| compound | symmetry | system | observed | theory | linear specific heat coefficient γ [mJ/(mol K²)] |
|---|---|---|---|---|---|
| VPt3 | Pm-3m | -3% uniaxial strain along [001] | - | PBEsol+DMFT | 41.80 |
| BaPdP(112̄0) | No. 187 | 4.2 Å thin film | - | PBEsol+DMFT | 5.715 |
| Y2RuF2 | I4/mmm | (100) surface, 3.5 Å film | - | PBEsol+DMFT | 3.370 |
| WV₃C₄ | No. 38 | in the unit cell of WSi₃C₄ | - | PBEsol+DMFT | 16.904 |
| VGa | No. 11 | - | - | PBEsol+DMFT | 2.930 |
| VSTe | No. 166 | - | - | PBEsol+DMFT | 19.536 |
| Hf2Ni2Sn | P42/mnm | - | - | PBEsol+DMFT | 5.810 |
| Sc₂TiN₃ | No. 164 | in the unit cell of Sc₂HfN₃ | - | PBEsol+DMFT | 3.762 |
| AlB2-type NbB2 | P6/mmm | - | Sommerfeld coefficient = 2.361 mJ/(mol K²) | PBEsol+DMFT | 2.607 |
| In₃Na₂TiO₆ | No. 12 | - | - | PBEsol+DMFT | 37.99 |
| PrTiGe(100) | No. 129 | 4.0 Å thin film | - | PBEsol+DMFT | 20.634 |
| LaNiGa5 | P4/mmm | - | - | PBEsol+DMFT | 6.783 |
| Zr4NiPdP2 | Pm | - | - | PBEsol+DMFT | 12.648 |
| Co₂PtNi₃Al₆ | - | thin (100)-oriented layer, thickness ≈ 12 Å, indexed as {102} in the underlying tetragonal cell, Ir substituted for the outermost Co | - | PBEsol+DMFT | 20.29 |
| ScFe₂In | No. 225 | - | - | PBEsol+DMFT | 62.20 |
| BV₂ | No. 164 | - | - | PBEsol+DMFT | 6.357 |